compound  space group  system  method  result
Sc2SeS2  Immm  valence-band holes  r2SCAN with spin–orbit coupling  thermoelectric power (TEP) at 600 K with doping of 1e+18 per cubic centimetre 607 uV/K; thermoelectric power (TEP) at 600 K with doping of 1e+19 per cubic centimetre 412 uV/K; thermoelectric power (TEP) at 600 K with doping of 1e+20 per cubic centimetre 238 uV/K; thermoelectric power (TEP) at 600 K with doping of 1e+21 per cubic centimetre 104 uV/K
C6H5O3N  P2_1/m  -  r2SCAN+rVV10  average C Bader charge 0.45 e; average H Bader charge 0.23 e; average O Bader charge -1.04 e; average N Bader charge -0.73 e
Sn4CuIr  P4/mmm  -  GGA-PBEsol  formation enthalpy -0.2 eV/atom
C6H8In2O4  P-1  -  rVV10  G_VRH 8.16 GPa; E_Hill 22.19 GPa; Poisson's ratio νH in the Hill approximation 0.360